DFT results

1. ordered Sn0.25Ge0.75S (Pm), under biaxial strain of -1.2% in the (001) plane: r2SCAN+rVV10 lowest optical phonon frequency at Γ (imaginary shown as negative) 43.41 cm^-1